Calculated properties

Q: What does r2SCAN meta-GGA give for Na3Ba3Ca3ScB6N12 (space group R3m)?
A: The magnetic moment is 0.00 μB per formula unit.

Q: What does HSE06 hybrid DFT give for Zn3Ta2O8 (space group C2/c)?
A: The magnetic moment is 0.00 μB per formula unit.

Q: What does r2SCAN meta-GGA give for the Ca-La-Ir compound Ca₄LaIr (space group I4/m, No. 87)?
A: The magnetic moment is 0.00 μB per formula unit.

Q: What does r2SCAN meta-GGA give for HgCu₂Ba₄Tl₂O₁₀ (space group I4/mmm, No. 139)?
A: The magnetic moment is 0.00 μB per formula unit.